First-principles data

zinc monoxide (ZnO) in I4cm by r2SCAN + spin-orbit coupling → valence spin splitting 0.00 meV, valence spin splitting coefficient α 0.06 eV Å, conduction spin splitting 0.00 meV
barytocalcite barium calcium carbonate by r2SCAN + spin-orbit coupling → valence spin splitting 0.00 meV, valence spin splitting coefficient α 0.00 eV Å, conduction spin splitting 0.00 meV, conduction spin splitting coefficient α 0.00 eV Å
K<sub>2</sub>CdSeS in P2<sub>1</sub>/m by r2SCAN + spin-orbit coupling → valence spin splitting 0.00 meV, valence spin splitting coefficient α 0.00 eV Å, conduction spin splitting 0.00 meV, conduction spin splitting coefficient α 0.00 eV Å
(H3O)Ga(H5O2)F5·2H2O in Pc by r2SCAN + spin-orbit coupling → valence spin splitting 0.00 meV, conduction spin splitting 0.00 meV
Li<sub>5</sub>SbSe<sub>4</sub> in Immm by r2SCAN + spin-orbit coupling → valence spin splitting 0.00 meV, valence spin splitting coefficient α 0.00 eV Å, conduction spin splitting 0.00 meV, conduction spin splitting coefficient α 0.00 eV Å
Ba2HOBr in P3m1 by r2SCAN + spin-orbit coupling → valence spin splitting 51 meV, conduction spin splitting 1 meV
Rb2LiBaBr5 in Cmc21 by r2SCAN + spin-orbit coupling → valence spin splitting 0.00 meV, valence spin splitting coefficient α 0.10 eV Å, conduction spin splitting 0.00 meV
SrAg<sub>2</sub>MgF<sub>6</sub> in P2<sub>1</sub>/c by r2SCAN + spin-orbit coupling → valence spin splitting 0.00 meV, valence spin splitting coefficient α 0.00 eV Å, conduction spin splitting 0.00 meV, conduction spin splitting coefficient α 0.00 eV Å
SrYCoO<sub>4</sub> in Aem2 by r2SCAN + spin-orbit coupling → valence spin splitting 7 meV, conduction spin splitting 0.00 meV, conduction spin splitting coefficient α 0.05 eV Å
Na(H<sub>2</sub>)(SH) in Pmc2<sub>1</sub> by r2SCAN + spin-orbit coupling → valence spin splitting 0.00 meV, conduction spin splitting 0.00 meV
Ba<sub>2</sub>GeSe<sub>4</sub> in P2<sub>1</sub>/m by r2SCAN + spin-orbit coupling → valence spin splitting 0.00 meV, valence spin splitting coefficient α 0.00 eV Å, conduction spin splitting 0.00 meV, conduction spin splitting coefficient α 0.00 eV Å
AgPtAuF<sub>6</sub> in P-31c by r2SCAN + spin-orbit coupling → valence spin splitting 0.00 meV, valence spin splitting coefficient α 0.00 eV Å, conduction spin splitting 0.00 meV, conduction spin splitting coefficient α 0.00 eV Å
BaBiAlO<sub>4</sub> in P2<sub>1</sub>/m by r2SCAN + spin-orbit coupling → valence spin splitting 0.00 meV, valence spin splitting coefficient α 0.00 eV Å, conduction spin splitting 0.00 meV, conduction spin splitting coefficient α 0.00 eV Å
C<sub>5</sub>H<sub>4</sub>N<sub>2</sub>O<sub>5</sub>Pb in P2<sub>1</sub>/c by r2SCAN + spin-orbit coupling → valence spin splitting 0.00 meV, valence spin splitting coefficient α 0.00 eV Å, conduction spin splitting 0.00 meV, conduction spin splitting coefficient α 0.00 eV Å
Cs<sub>4</sub>K<sub>3</sub>LiBr<sub>8</sub> in R-3m by r2SCAN + spin-orbit coupling → valence spin splitting 0.00 meV, valence spin splitting coefficient α 0.00 eV Å, conduction spin splitting 0.00 meV, conduction spin splitting coefficient α 0.00 eV Å
SrPbU2O8 in R-3m by r2SCAN + spin-orbit coupling → valence spin splitting 0.00 meV, valence spin splitting coefficient α 0.00 eV Å, conduction spin splitting 0.00 meV, conduction spin splitting coefficient α 0.00 eV Å
GaAl<sub>3</sub>N<sub>4</sub> in P-43m by r2SCAN + spin-orbit coupling → valence spin splitting 0.00 meV, conduction spin splitting 0.00 meV
diarsenic pentasulfide (As<sub>2</sub>S<sub>5</sub>) in Fdd2 by r2SCAN + spin-orbit coupling → valence spin splitting 2 meV, valence spin splitting coefficient α 0.06 eV Å, conduction spin splitting 2 meV
Ba<sub>2</sub>BiTaO<sub>6</sub> in R-3 by r2SCAN + spin-orbit coupling → valence spin splitting 0.00 meV, valence spin splitting coefficient α 0.00 eV Å, conduction spin splitting 0.00 meV, conduction spin splitting coefficient α 0.00 eV Å
K<sub>2</sub>NaInP<sub>2</sub> in Ibam by r2SCAN + spin-orbit coupling → valence spin splitting 0.00 meV, valence spin splitting coefficient α 0.00 eV Å, conduction spin splitting 0.00 meV, conduction spin splitting coefficient α 0.00 eV Å
Rb<sub>2</sub>PdTe<sub>3</sub>O<sub>12</sub> in R-3m by r2SCAN + spin-orbit coupling → valence spin splitting 0.00 meV, valence spin splitting coefficient α 0.00 eV Å, conduction spin splitting 0.00 meV, conduction spin splitting coefficient α 0.00 eV Å
Mg2PaNpO8 in Cmmm by r2SCAN + spin-orbit coupling → valence spin splitting 0.00 meV, valence spin splitting coefficient α 0.00 eV Å, conduction spin splitting 0.00 meV, conduction spin splitting coefficient α 0.00 eV Å
Hg<sub>2</sub>ZrS<sub>2</sub> in P-3m1 by r2SCAN + spin-orbit coupling → valence spin splitting 0.00 meV, valence spin splitting coefficient α 0.00 eV Å, conduction spin splitting 0.00 meV, conduction spin splitting coefficient α 0.00 eV Å
Rb<sub>4</sub>ZnSb<sub>2</sub> in R-3m by r2SCAN + spin-orbit coupling → valence spin splitting 0.00 meV, valence spin splitting coefficient α 0.00 eV Å, conduction spin splitting 0.00 meV, conduction spin splitting coefficient α 0.00 eV Å
Ca(H2SO4)2(HSO4)2 in P-1 by r2SCAN + spin-orbit coupling → valence spin splitting 0.00 meV, valence spin splitting coefficient α 0.00 eV Å, conduction spin splitting 0.00 meV, conduction spin splitting coefficient α 0.00 eV Å
CsTlGeSeS2 in C2/m by r2SCAN + spin-orbit coupling → valence spin splitting 0.00 meV, valence spin splitting coefficient α 0.00 eV Å, conduction spin splitting 0.00 meV, conduction spin splitting coefficient α 0.00 eV Å
KGeH<sub>2</sub> in P1 by r2SCAN + spin-orbit coupling → valence spin splitting 30 meV, conduction spin splitting 15 meV
uranyl dichloride (UO<sub>2</sub>Cl<sub>2</sub>) in Pnma by r2SCAN + spin-orbit coupling → valence spin splitting 0.00 meV, valence spin splitting coefficient α 0.00 eV Å, conduction spin splitting 0.00 meV, conduction spin splitting coefficient α 0.00 eV Å
Ag<sub>2</sub>Pd(NO<sub>2</sub>)<sub>4</sub> in P2<sub>1</sub>/c by r2SCAN + spin-orbit coupling → valence spin splitting 0.00 meV, valence spin splitting coefficient α 0.00 eV Å, conduction spin splitting 0.00 meV, conduction spin splitting coefficient α 0.00 eV Å
Rb<sub>4</sub>Br<sub>3</sub>F in P2/c by r2SCAN + spin-orbit coupling → valence spin splitting 0.00 meV, valence spin splitting coefficient α 0.00 eV Å, conduction spin splitting 0.00 meV, conduction spin splitting coefficient α 0.00 eV Å
Ce<sub>2</sub>AcCuN<sub>4</sub> in Cmcm by r2SCAN + spin-orbit coupling → valence spin splitting 0.00 meV, valence spin splitting coefficient α 0.00 eV Å, conduction spin splitting 0.00 meV, conduction spin splitting coefficient α 0.00 eV Å
La<sub>2</sub>GeO<sub>4</sub>Se in Pbcm by r2SCAN + spin-orbit coupling → valence spin splitting 0.00 meV, valence spin splitting coefficient α 0.00 eV Å, conduction spin splitting 0.00 meV, conduction spin splitting coefficient α 0.00 eV Å